RbCu₄Se₃ [Cmcm] by r²SCAN+rVV10 => unit cell volume 671.0 Å³, number of formula units Z 4
L10 FePt [P4/mmm] by HSE06 => unit cell volume 28.36 Å³, number of formula units Z 1
MoRh₂Zn [P4/mmm] by r²SCAN => unit cell volume 55.72 Å³, number of atoms in the cell 4, volume per atom 13.93 Å³
YHfAs [P4/nmm] by PET-MAD-S 1.6 (machine-learned potential) => unit cell volume 132.1 Å³, number of formula units Z 2
Rb2TeCl3Br3 [R3m] by PBE => unit cell volume (hexagonal axes, Z = 3) 939.2 Å³
In5Al3P3Sb5 [Pm] by SevenNet-l3i5 (machine-learned potential) => unit cell volume 481.6 Å³, number of formula units Z 1
SrCaPd₂Ga₂ [P3̄m1] by r²SCAN => unit cell volume 136.7 Å³, number of formula units Z 1
Al₂SSe₂ [Immm] by PET-OMat-S (machine-learned potential) => unit cell volume 202.9 Å³, number of atoms in the cell 10